## Ti2MoZn (Fm-3m, No. 225)
DFT (LDA) results
volume of the unit cell: 235.3 Å³
number of formula units Z: 4

## ZrPdNi2Si4 (Pm, No. 6)
DFT-PBEsol results
volume of the unit cell (8 atoms): 109.9 Å³

## FeCo2PdNi4 (Pmmm, No. 47)
MACE-MPA-0 (machine-learned potential) results
volume of the unit cell: 93.68 Å³
number of atoms in the cell: 8
volume per atom: 11.71 Å³

## CaZrSe3 (Pnma)
DFT-r2SCAN results
volume of the unit cell (20 atoms): 502.0 Å³

## Sr2PtP (P2_1/m, No. 11)
r2SCAN+rVV10 results
volume of the unit cell: 208.0 Å³
number of atoms in the cell: 8
volume per atom: 26.00 Å³

## matlockite-type BaFCl (P4/nmm, No. 129)
DFT-r2SCAN results
volume of the unit cell: 140.0 Å³
number of formula units Z: 2

## BaCuGe (P2_13, No. 198)
DFT-r2SCAN results
volume of the unit cell (Z = 4): 302.2 Å³
volume per atom: 25.18 Å³

## Pt6GaSb (Fm-3m)
SG4 results
volume of the unit cell: 494.7 Å³
number of atoms in the cell: 32

## NiCu (P-6m2)
EAM (force field) results
volume of the unit cell: 115.0 Å³
number of atoms in the cell: 10
volume per atom: 11.50 Å³

## Y2B3C (Imm2)
r2SCAN-L results
volume of the unit cell (12 atoms): 135.7 Å³

## MoNbCu3Al3 (P4mm, No. 99)
DFT-HSE06 results
volume of the unit cell (8 atoms): 114.6 Å³

## ThSnF8 (P4bm)
r2SCAN+rVV10 results
volume of the unit cell (20 atoms): 298.4 Å³
volume per atom: 14.92 Å³

## Zr2Sn3S5Se5 (Cm)
rVV10 results
volume of the unit cell (30 atoms): 760.0 Å³

## tetragonal perovskite BaTiO3
DFT-PBEsol results
volume of the unit cell (5 atoms): 63.78 Å³

## ordered HgSe0.8Te0.2 (R3m, No. 160)
r2SCAN-L results
volume of the unit cell (hexagonal axes): 949.4 Å³
number of atoms in the cell: 30
volume per atom: 31.65 Å³

## eitelite Na2MgC2O6
rSCAN results
volume of the unit cell (hexagonal axes): 337.1 Å³
number of formula units Z: 3

## TiIr (Cmcm, No. 63)
DFT-r2SCAN results
volume of the unit cell: 244.6 Å³
number of formula units Z: 8
volume per atom: 15.29 Å³

## GeSnO4 (Pmn2_1, No. 31)
DFT-PBEsol results
volume of the unit cell: 129.5 Å³
number of formula units Z: 2

## Ti2MoNi (P4/mmm)
EAM (force field) results
volume of the unit cell: 62.00 Å³
number of formula units Z: 1

## Cd17Te2 (P321, No. 150)
r2SCAN+rVV10 results
volume of the unit cell: 466.8 Å³
number of formula units Z: 1

## PrPt2 (Fd-3m, No. 227)
BLYP results
volume of the unit cell (Z = 8): 509.8 Å³

## LiAg3 (Pm-3m, No. 221)
rVV10 results
volume of the unit cell (4 atoms): 69.41 Å³
volume per atom: 17.35 Å³

## CaNi3Sb2 (C2/m, No. 12)
DFT-PBEsol results
volume of the unit cell (24 atoms): 438.0 Å³
volume per atom: 18.25 Å³

## HfTiGe2Si2 (F222, No. 22)
PET-OMat-S (machine-learned potential) results
volume of the unit cell: 388.3 Å³
number of formula units Z: 4